Simulation summary

According to r²SCAN+rVV10, CsRb$_{2}$CdBr$_{5}$ (I4/mcm) has an E(VB) − E(VB−1) of 0.01 eV.